Calculated properties

[PBEsol] La₂O (P4/mmm), neutral O-site vacancy (V_O), 24-atom simulation cell: DOS within ~0.4 eV of EF = 1.007 states/eV per atom